crystal; space group; case; functional; remark; result
monoclinic Cs6H2BrF3; C2/m; -; r2SCAN meta-GGA; -; E_g (r2SCAN, no SOC) 3.71 eV
scheelite-type ScVO4; I41/a; interstitial V, in the growth that favours it most; r2SCAN with HSE06 band edges; further charges may be stable; "E_form at the VBM (q = +4) -7.04 eV; E_form at the VBM (q = +3) -5.37 eV; E_form at the VBM (q = +2) -3.13 eV; E_form at the VBM (q = +1) -0.50 eV"
Mg3CuGa3Ge2; P-62m; -; r2SCAN meta-GGA; -; "average QTAIM charge of Mg 1.61 e; average QTAIM charge of Cu -0.99 e; average QTAIM charge of Ga -0.18 e; average QTAIM charge of Ge -1.64 e"
tetragonal Mn2VGe; I4/mmm; -; r2SCAN meta-GGA; -; formation energy per atom -0.2 eV atom⁻¹